Fe1 O24 P6 W3 (space group No. 1) | r²SCAN+U | magnetisation μ0M 0.050 T
Co1 Ru3 Zr4 (space group No. 123) | r2SCAN | magnetisation μ0M 0.11 T | P(EF) 43 %
Na3Cr2MoO6 (space group C2/m) | r²SCAN+U | magnetisation μ0M 0.27 T
Al3 C3 Hf2 Mn4 (space group No. 15) | r2SCAN | magnetisation μ0M 0.001 T | P(EF) 0.0 %
Co6 Si5 Zr3 (space group No. 59) | r2SCAN | magnetisation μ0M 0.18 T | P(EF) -37 %
Al3 Hf5 (space group No. 193) | r2SCAN | magnetisation μ0M 0.038 T | P(EF) 4 %
Ba1 Cu3 O12 Rh4 (space group No. 204) | r2SCAN | magnetisation μ0M 0.056 T | P(EF) -74 %
K2 Pa1 Se6 Y2 (space group No. 12) | r²SCAN+rVV10 | magnetisation μ0M 0.034 T
Br5 Pu1 Y1 (space group No. 11) | r²SCAN+rVV10 | magnetisation μ0M 0.33 T | P(EF) 100 %
Ga1 Ni1 Rh3 (space group No. 63) | r2SCAN | magnetisation μ0M 0.22 T | P(EF) 2 %
Eu2 Pt7 (space group No. 194) | r2SCAN | magnetisation μ0M 0.93 T | P(EF) 58 %
Cr12P7 (space group P-6) | r2SCAN | magnetisation μ0M 0.028 T | P(EF) 18 %
V3CrMn (space group Cmcm) | r2SCAN | magnetisation μ0M 0.037 T | P(EF) -33 %
Br8 Ce1 Li1 Sn2 (space group No. 10) | r²SCAN+U | magnetisation μ0M 0.028 T
Ba4 Mg1 Sr3 (space group No. 123) | r2SCAN | magnetisation μ0M 0.006 T | P(EF) -15 %
O12 P3 Ti2 (space group No. 167) | r2SCAN | magnetisation μ0M 0.050 T | P(EF) -92 %
Ba1 Np3 O12 Tl2 (space group No. 12) | r²SCAN+U | magnetisation μ0M 0.036 T
V2FeRh (space group P4/mmm) | r2SCAN | magnetisation μ0M 0.19 T | P(EF) 17 %
Cr1 Se6 V3 (space group No. 2) | r2SCAN | magnetisation μ0M 0.51 T | P(EF) 100 %
Cd1 Cu1 F6 (space group No. 148) | r2SCAN | magnetisation μ0M 0.11 T | P(EF) 100 %
CsIn2CrF6 (space group Pnnm) | r²SCAN+U | magnetisation μ0M 0.18 T
Co1 Cu1 Fe2 Pt4 (space group No. 99) | r2SCAN | magnetisation μ0M 1.04 T | P(EF) -53 %
Ba1 S16 V10 (space group No. 2) | r2SCAN | magnetisation μ0M 0.18 T | P(EF) 1 %
O8 Pa1 Pu1 V2 (space group No. 1) | r2SCAN | magnetisation μ0M 0.58 T | P(EF) 100 %